Computed values

[AMSET without the carriers' screening of phonons (r2SCAN's bands fitted to HSE06's, with spin-orbit coupling)] Cs4P2Se9 in C2/c: relative contribution of polar optical phonons to hole scattering in the pure crystal at 600 K = 97 %, thermoelectric power factor (PF) anisotropy ratio, best/worst axis, with hole doping optimized for the best axis (AMSET, T = 600 K) = 2.1, (S²σ)_max for hole doping along the highest-PF axis (AMSET, T = 600 K) = 0.3 μW/(cm K²), p-type conductivity at p = 10¹⁹ cm⁻³ and 600 K (AMSET) = 0.00 S/cm, hole drift mobility μ computed using AMSET at a carrier density of 10¹⁹ cm⁻³ and 600 K = 0.0 cm2/V·s